r²SCAN predicts that AlFe2MnC (C2/m, no. 12) has a field gradient Vzz (Mn) of -10.8 ×10²¹ V/m², a field gradient's asymmetry (Mn) of 0.25, a quadrupole coupling size (Mn) of 85.9 MHz, a highest NQR line (Mn) of 25.5 MHz, a field gradient Vzz (Fe) of -9.04 ×10²¹ V/m² and a field gradient's asymmetry (Fe) of 0.35.
r²SCAN predicts that Sn6Co6Fe6Ba (P-3, no. 147) has a net magnetic moment of 1.43 μB per atom.
r²SCAN gives a neutral Ti vacancy (next to 2 C and 4 N) in HfTi3C2N2 (Pmmm) (32-atom cell) a density of states within about 0.4 eV of the Fermi level of 0.232 states/eV per atom.
r²SCAN gives ZnMoO4 (P21/c) a shear modulus of 23.6 GPa, a Young's modulus of 61.8 GPa, a Poisson ratio of 0.31, a density of 4.47 g/cm³, a hydrostatic bulk modulus of 52.2 GPa and a universal anisotropy index of 0.63. As measured, ZnMoO4 (P-1) has a density of 4.34 g/cm³.
r²SCAN+rVV10 gives non-crystalline Al11.7Si11.3K10.5B8.4O58.1 (remark: a learned potential made the glass) a harmonic heat capacity (100 K) of 0.334 J/(g K), a harmonic heat capacity (150 K) of 0.476 J/(g K), a harmonic heat capacity (200 K) of 0.593 J/(g K), a harmonic heat capacity (250 K) of 0.690 J/(g K), a harmonic heat capacity (300 K) of 0.771 J/(g K) and a harmonic heat capacity (400 K) of 0.892 J/(g K).
r²SCAN gives CrY2SrN4 (Cmcm, no. 63) an elastic constant (C44) of 52.0 GPa, an elastic constant (C55) of 88.4 GPa and an elastic constant (C66) of 74.4 GPa.
r²SCAN gives RhNiTa (P6_3/mmc, no. 194) a unscreened plasma energy of free electrons of 2.89 eV, a least unscreened plasma energy over polarisations of 2.80 eV, a lowest plasmon of 15.57 eV, a sunlight absorbed by an opaque piece of 44 %, a daylight through a 10 nm film of 22 % and a width of hyperbolic range of 0.00 eV.
rev-vdW-DF2 predicts that Mo2W2SSe7 (P3m1, no. 156) (+1% isotropic strain within the (0001) plane) has a mean electron effective mass of 0.70 electron masses.
r²SCAN+U shifted to the HSE06 gap predicts that WLi5O5 (C2/m, no. 12) has a refractive index at long wavelengths of 2.00, an electronic permittivity of 4.01, a refractive index at 589 nm of 2.10, a birefringence at long wavelengths of 0.132, a birefringence at 589 nm of 0.287 and an onset of direct absorption at 1 per μm of 1.87 eV.
an independent-particle absorption spectrum (r²SCAN+rVV10, shifted to HSE06's gap) gives lithium vanadium disulfide (P6_3/mmc, no. 194) a limiting solar efficiency of a film 30 nm thick of 21.4 %, a computed height of the onset of absorption above the band gap of 0.05 eV, a birefringence at 589 nm of 1.277 and a refractive index at 589 nm of 3.52.
r²SCAN gives Y2Pd14B5 (I41/amd) a nearest neighbours (Pd–B) of 2.18 Å and a nearest neighbours (Y–Pd) of 2.76 Å.
r²SCAN predicts that Pd14PtCu (Amm2) has a field gradient Vzz (Cu) of -0.28 ×10²¹ V/m², a field gradient's asymmetry (Cu) of 0.13, a quadrupole coupling size (Cu) of 1.47 MHz and a highest NQR line (Cu) of 0.739 MHz.
HSE06 with spin–orbit coupling gives As2Te2S (P-1, no. 2) a undoped conductivity over relaxation time (best conducting, 600 K) of 0.015 ×10¹⁸ per Ω m s, a undoped conductivity over relaxation time (best conducting, 900 K) of 0.31 ×10¹⁸ per Ω m s, a undoped conductivity over relaxation time (second, 600 K) of 0.0043 ×10¹⁸ per Ω m s, a undoped conductivity over relaxation time (second, 900 K) of 0.070 ×10¹⁸ per Ω m s, a undoped conductivity over relaxation time (third, 600 K) of 0.0016 ×10¹⁸ per Ω m s and a undoped conductivity over relaxation time (third, 900 K) of 0.027 ×10¹⁸ per Ω m s.
r²SCAN+rVV10 shifted to the HSE06 gap gives VAgICl6 (P1, no. 1) a refractive index at 589 nm (at 47° from c) of 2.09, a refractive index at 589 nm (at 37° from a) of 2.32 and a refractive index at 589 nm (at 49° from b) of 2.83.
r²SCAN gives Ga5Zn2Mg5 (C2/m, no. 12) a mean Bader charge (Mg) of 1.53 e, a mean Bader charge (Zn) of -0.74 e and a mean Bader charge (Ga) of -1.24 e.
r²SCAN gives CoIrCuGe (F-43m) a mean Bader basin volume (Co) of 10.7 Å³, a mean Bader basin volume (Ir) of 17.8 Å³, a mean Bader basin volume (Cu) of 10.1 Å³ and a mean Bader basin volume (Ge) of 12.0 Å³.
HSE06+D3 gives Ga4GeSb2Te (I-42m) a computed band gap of 0.96 eV.
GGA-PBEsol gives V3N2(012) surface (Pmn2_1, no. 31) a surface energy of 2.91 J/m².
r²SCAN+rVV10 predicts that InRhCa2 (Cm, no. 8) has a mean Bader charge (Ca) of 1.23 e, a mean Bader charge (Rh) of -1.81 e and a mean Bader charge (In) of -0.65 e.
r²SCAN gives V3Mo2Rh (P4/mmm) a states at the Fermi level per eV per atom of its element (V 3d) of 0.73, a states at the Fermi level per eV per atom of its element (Mo 4d) of 0.42 and a states at the Fermi level per eV per atom of its element (Rh 4d) of 0.75.
r²SCAN gives IrSc6O12 (R-3, no. 148) (at 300 kelvin) a lattice thermal conductivity (a) of 6.1 W/(m K), a lattice thermal conductivity (b) of 6.1 W/(m K) and a lattice thermal conductivity (c) of 7.5 W/(m K).
r²SCAN+rVV10 gives CrMnTe3 (R-3, no. 148) an elastic constant (C11) of 91.9 GPa, an elastic constant (C12) of 38.1 GPa, an elastic constant (C13) of 45.0 GPa, an elastic constant (C33) of 72.6 GPa, an elastic constant (C44) of 26.6 GPa and an elastic constant (C14) of -2.5 GPa.
r²SCAN+rVV10 with HSE06 band edges predicts that the cubic Ge(100)/hexagonal BaAgP(10-10) heterointerface has a valence offset (film less substrate) of 0.11 eV and a conduction offset (film less substrate) of 0.05 eV.
r²SCAN+rVV10 gives the cubic pyrochlore Ca2Nb2O7(110)/cubic BaSnO3(110) interface a work of separation of 1.06 J/m², a shortest distance across of 1.99 Å and an interface dipole of -0.118 eV.
r²SCAN predicts that FeCa3N3 (P6_3/m, no. 176) (at 300 kelvin) has a lattice thermal conductivity (a) of 5.3 W/(m K), a lattice thermal conductivity (b) of 5.3 W/(m K) and a lattice thermal conductivity (c) of 8.2 W/(m K).
GGA-PBEsol predicts that Mg3CaH4P4 (P2, no. 3) has a lowest optical phonon at the zone centre (negative if imaginary) of 91.59 cm⁻¹, a mean electronic relative permittivity of 6.695 and a long-wavelength refractive index (mean over directions) of 2.587.
r²SCAN+rVV10 gives Eu2IBr3 (P63mc) a net magnetic moment of 2.33 μB per atom.
HSE06 with spin–orbit coupling predicts that beta-lithium aluminide (Fd-3m, no. 227) has a undoped carriers of each sign (300 K) of 4e+20 per cm³, a undoped carriers of each sign (600 K) of 4.6e+20 per cm³ and a undoped carriers of each sign (900 K) of 5.4e+20 per cm³.
r²SCAN+U gives MnVO4 (Imma) an elastic constant (C44) of 31.2 GPa, an elastic constant (C55) of 51.0 GPa and an elastic constant (C66) of 122 GPa.
GGA-PBEsol gives Cu8Ga7SbO16 (C2/m) a volume of 11.4 Å³ per atom.
r²SCAN gives ScBa2O3F (I4mm, no. 107) (at 300 kelvin) a frequency below which heat is carried in 100 nm grains (50%) of 76 cm-1 and a frequency below which heat is carried in 100 nm grains (90%) of 348 cm-1.
r²SCAN predicts that jadeite (AlNaSi2O6) (C2/c, no. 15) (remark: without LO-TO splitting) has a highest zone-center phonon frequency of 1085 cm⁻¹.